Computed values

At the r2SCAN+U level, monoclinic Cs₂CrH₄F₁₀ (P2₁/c) shows an elastic constant C11 of 30.6 GPa, an elastic constant C12 of 16.3 GPa, an elastic constant C13 of 12.5 GPa, an elastic constant C22 of 19.7 GPa, an elastic constant C23 of 15.1 GPa and an elastic constant C33 of 23.1 GPa.